First-principles data

formula & symmetry & case & method & remark & result \\
\hline
Im-3m Na(111)/Pm-3m PrB6(111) stack & - & - & r²SCAN+rVV10 & - & separation work 1.01 J/m2; shortest interatomic distance across the interface 2.67 angstrom; ΔΦ (Na relative to PrB6) -1.39 eV \\
Magnéli phase V4O7 & - & - & revPBE & - & μ_spin(V) 1.29 μB \\
intermetallic HoPdGa & Pnma & - & r²SCAN & - & degree of current spin polarization (negative when minority-spin dominated) 0.00 %; lowest intraband plasma frequency over all polarization directions 3.22 eV; largest principal plasma frequency 4.38 eV; ρλ product 15.4 10⁻¹⁶ Ω m²; ρ_0λ along the optimal transport axis 12.6 10⁻¹⁶ Ω m²; worst-axis ρλ product 24.0 10⁻¹⁶ Ω m² \\
intermetallic Ir2RhNiAl4 & P4mm & - & TM & - & electronic density of states near the Fermi level (within about 0.4 eV) 0.326 states/eV per atom \\
intermetallic Y2InSn & P2_1/m & 119Sn Mössbauer spectrum & r²SCAN & - & δ_IS (Sn, rel. to CaSnO3 or SnO2) 1.81 mm/s; Sn Mössbauer ΔE_Q 0.67 mm/s; EFG tensor eigenvalue V_zz for Sn -8.06 ×10²¹ V/m²; (V_xx − V_yy)/V_zz at the Sn site 0.17 \\
ZrCo6As4 & P-6m2 & - & r²SCAN & - & arsenic 4p occupation number per atom 3.7; centroid of the occupied As 4p PDOS (E_F = 0) -5.35 eV \\
Cu2S (copper sulfide) & P4_32_12 & neutral vacant Cu site, μ_Cu at the Cu-rich limit & r²SCAN & - & E_form 0.2 eV \\
Cs2SnVCl6 (cesium tin vanadium chloride) & Fm-3m & - & r²SCAN+U+rVV10 & - & energy above the convex hull 33 meV atom⁻¹; ρ 3.68 g/cm³; formation energy per atom including spin-orbit coupling -1.781 eV atom⁻¹ \\
P4/nmm BaHBr(101)/F-43m ZnSe(110) & - & - & r²SCAN+rVV10 with HSE06 band edges & - & valence band offset ΔE_v (positive if lower in ZnSe) -1.23 eV; conduction band offset ΔE_c (positive if lower in ZnSe) 0.51 eV \\
intermetallic TaCrIr2 & I4/mmm & - & r²SCAN & - & magnitude of the Cr quadrupole coupling constant 5.71 MHz; maximum chromium nuclear quadrupole resonance (NQR) frequency 2.99 MHz \\
Ru2SrSiP & I4mm & (101) surface plane, Si termination above Ru & r²SCAN & - & work function φ 4.6 eV \\
CaB4O6F2 & P-1 & - & r²SCAN & - & electron effective mass at 4° from the normal to the ab plane 0.52 m_0; m_e* (8° from [100]) 0.75 m_0; electron effective mass m* along a direction tilted 14° from the reciprocal axis b* 0.79 m_0 \\
F as an interstitial at the interface of TiSi(001) on Si(111) & - & 0.49×10¹⁴ per cm² & r²SCAN & another sort of site lies lower; the Fermi level reaches a band edge; an idealized interface; this method failed its lab check & electron barrier change due to interface doping, Φ_Bn(doped) − Φ_Bn(clean) -0.07 eV \\
Ra2SrPtO6 & Fm-3m & Cs substituting for Ra, 1 in 8 & HSE06 & doubtful: the cells may be in different spin or electronic states, so their differences needn't come from the stated change & electronic density of states near the Fermi level (within about 0.4 eV) 0.467 states/eV per atom \\
Cs2MnNb6Cl18 & R-3 & - & r²SCAN+U & - & magnetic moment at the Mn site 4.56 μB \\
Sr2LaNbO6 (strontium lanthanum niobium oxide) & C2/m & - & HSE06 & - & calculated energy band gap 4.7 eV \\
intermetallic NbW4V5 & P4/mmm & - & LDA & - & mean atomic volume 14 A^3/atom \\
LiClO4·H2O & C2/c & - & r²SCAN shifted to the HSE06 gap & - & direct absorption onset at α = 1 μm⁻¹ 8.76 eV; calculated absorption onset energy minus bandgap 0.74 eV; direct absorption onset at α = 10 μm⁻¹ 9.33 eV; direct optical absorption coefficient α at λ = 589 nm 0.00 per μm; ideal solar cell efficiency for a 0.5 μm thick absorber with direct absorption only 0.0 % \\
intermetallic Ta2Pt9Ni & P4/mmm & - & PBEsol & - & electronic density of states near the Fermi level (within about 0.4 eV) 0.738 states/eV per atom; spin polarization near the Fermi level -24.40 %; largest local magnetic moment (spin contribution) 0.600 μB \\
RbY2CuS4 (rubidium yttrium copper sulfide) & Cmcm & for T = 600 K & r²SCAN & - & 50% thermal conductivity accumulation frequency 46 1/cm; 90% thermal conductivity accumulation frequency 108 1/cm \\
Sc3RhGa3Ge2 (scandium rhodium gallium germanide) & P-62m & - & r²SCAN & - & enthalpy of formation -0.8 eV atom⁻¹ \\
(Ta2O5)0.515(ZrO2)0.485 glass & - & - & r²SCAN & a learned potential made the glass & static dielectric constant ε_0 19.951 \\
Au2BaGeTe4 & I222 & - & HSE06 & - & aggregate shear-wave velocity V_S 1.133 km/s; elastic-constant Debye temperature T_D 116.3 K \\
AgNiInF6 (silver nickel indium fluoride) & P-31c & - & r²SCAN+U & - & EFG tensor eigenvalue V_zz for In 5.74 ×10²¹ V/m²; (V_xx − V_yy)/V_zz at the In site 0.00; magnitude of the In quadrupole coupling constant 107 MHz; maximum indium nuclear quadrupole resonance (NQR) frequency 17.9 MHz; EFG tensor eigenvalue V_zz for F -7.79 ×10²¹ V/m²; (V_xx − V_yy)/V_zz at the F site 0.48 \\